DFT results

## BeSiAs2 (Amm2, orthorhombic)
DFT (r2SCAN) results
formation enthalpy: -0.2 eV/atom

## La5PS4 (I4/mmm)
r2SCAN+rVV10 results
bulk modulus B: 86 GPa

## sinoite (Si2ON2), n-type carriers
r2SCAN with spin–orbit coupling results
absolute Seebeck coefficient S(T = 600 K) at doping level N = 1e+18 cm⁻³: -485 uV/K
absolute Seebeck coefficient S(T = 600 K) at doping level N = 1e+19 cm⁻³: -289 uV/K
absolute Seebeck coefficient S(T = 600 K) at doping level N = 1e+20 cm⁻³: -118 uV/K

## P42/nmc ZrO2(001) on P63/mmc MoTe2(0001), fit 2
r2SCAN+rVV10 results
work of separation: 0.295 J m-2
minimum distance across the interface d_min: 3.29 angstrom
interface dipole barrier: 0.0759 eV